We ran HSE06+SOC on holes in Ga4AsP3 (P-43m, #215) and found that its largest ratio of power factor to scattering time at room temperature is 11 ×10¹⁰ W/(m K² s), its largest ratio of power factor to scattering time at 600 K is 38 ×10¹⁰ W/(m K² s) and its largest ratio of power factor to scattering time at 900 K is 73 ×10¹⁰ W/(m K² s). We ran the study of a defect in DD-RSH-CAM (in r2SCAN's lattice) on fluorine at an interstitial site in CdZn3Se4 (P-43m, #215) and found that its DD-RSH-CAM donor transition level below the conduction band minimum is 2.08 eV, its defect acceptor level above the VBM (DD-RSH-CAM) is 0.63 eV and its min(E_T − E_V, E_C − E_T) for the deepest defect level in DD-RSH-CAM is 0.63 eV. When WMoS4 (P-6m2, #187) (-2% uniaxial strain parallel to [11-20]) is calculated with BEEF-vdW, the lowest optical-branch frequency at the BZ center (negative for an imaginary mode) is 16.40 1/cm. We ran r2SCAN+rVV10 on IrTe2Br (R3m, #160) and found that its effective mass of electrons is 0.65 m0.